Task: estimate the PBEsol result for AlGaAsSb in Pm.
Answer: unit cell volume (8 atoms) 206.6 Å³

Task: estimate the r2SCAN result for Nb3W2Mo in P4/mmm.
Answer: unit cell volume 100.6 Å³, number of atoms in the cell 6 and volume per atom 16.77 Å³

Q: What does PBEsol give for K6Ag2IBr3 in C2?
A: The unit cell volume is 915.4 Å³, the number of atoms in the cell is 24 and the volume per atom is 38.14 Å³.

Q: What does SevenNet-0 (machine-learned potential) give for HfSiC2 in P3m1?
A: The unit cell volume (Z = 1) is 51.61 Å³ and the volume per atom is 12.90 Å³.